ZnNi₂O₄(110) surface [I4₁/a, #88]
functional: DFT (r2SCAN)
fluorine adsorption energy calculated with the r²SCAN functional: 0.089 eV